Simulation summary

Cs₂KNpF₆ (R-3m, rhombohedral) was studied in DFT (r2SCAN), where its cohesive energy equals 4.58 eV/atom, its density equals 4.78 g/cm³ and its formation energy with spin-orbit coupling equals -3.372 eV/atom.
Within DFT (PBEsol), LiVCoAl (F-43m) (-1.2% biaxial strain in the (001) plane) is found to have a lowest optical phonon at the zone centre (negative if imaginary) of 243.4 cm⁻¹.
The point defect F_O in β-Tl₂TeO₃ (4e (0.11, 0.7, 0.34)) was studied in r2SCAN+rVV10 with HSE06 band edges, where its transition level above valence band (+1/-1) equals 2.23 eV and its transition level below conduction band (+1/-1) equals 0.87 eV.
K₂FeGeO₄ (I-4, tetragonal) was studied in r2SCAN+U, where its energy above hull equals 0.0 meV/atom and its density equals 3.70 g/cm³.
Within DFT (r2SCAN), Fe8Co (I4/mmm) is found to have a mean on site force constant (Fe) of 174 N/m and a mean on site force constant (Co) of 186 N/m.
Ca₃ZnGa₃ (C2/m, monoclinic) was studied in DFT (r2SCAN), where its states at the Fermi level per eV per atom of its element (Ca 3d) equals 0.40, its states at the Fermi level per eV per atom of its element (Zn 3d) equals 0.013, its states at the Fermi level per eV per atom of its element (Ga 4s) equals 0.026 and its states at the Fermi level per eV per atom of its element (Ga 4p) equals 0.67.
Within r2SCAN+rVV10, I41/a CaWO4(001) on Fm-3m CaF2(110), fit 3 is found to have a work of separation of 0.939 J/m², a shortest distance across of 2.20 Å and an interface dipole of 1.58 eV.
Within DFT (r2SCAN), Y₂Al₂SnSi (Amm2, orthorhombic) is found to have a states at Fermi level with spin-orbit coupling of 0.28 per eV per atom.
MgLaCu2Al (I-4m2) was studied in DFT (PBEsol), where its density of states within about 0.4 eV of the Fermi level equals 0.758 states/eV per atom.
RhPt3Sn2 (Pmc21) was studied in DFT (r2SCAN), where its states at the Fermi level equals 0.32 per eV per atom.
Within DFT (r2SCAN), Na2AgMgF6 (P21/c) is found to have an electron density of states mass of 29 m_e, an effective density of conduction states at 300 K of 3.9e+21 per cm³, a distance to the next conduction band of its spin of 0.00 eV, a hole density of states mass of 34 m_e, an effective density of valence states at 300 K of 5e+21 per cm³ and a distance to the next valence band of its spin of 0.00 eV.
Within DFT (r2SCAN), CaSn₂F₆ (C2/c, monoclinic) (at a temperature of 300 K) is found to have a frequency below which heat is carried (50%) of 36 cm-1 and a frequency below which heat is carried (90%) of 158 cm-1.